Computed values

HISS run on Sc2Zn3Ge (R-3m) finished: bulk modulus B_0 = 85 GPa
r²SCAN+rVV10 run on SbOF3 (P-1) finished: bulk modulus B_0 = 25 GPa